DFT results

NbMoWSSe5 (Cm) by DFT (LDA) → theoretical band gap 0.00 eV
Zr2VB4 (Immm) by PET-OMAD-S (machine-learned potential) → lowest optical phonon at the zone centre (negative if imaginary) 181.2 cm⁻¹
CsI (Fm-3m) by r²SCAN+rVV10 → electron density of states mass 0.35 m_e, effective density of conduction states at 300 K 5.2e+18 per cm³, distance to the next conduction band 1.47 eV, hole mass 2.3 m_e, hole density of states mass 7.0 m_e, effective density of valence states at 300 K 4.6e+20 per cm³
Bi3SbS3 (P21/m) by PET-OMAD-S (machine-learned potential) → bulk modulus 31 GPa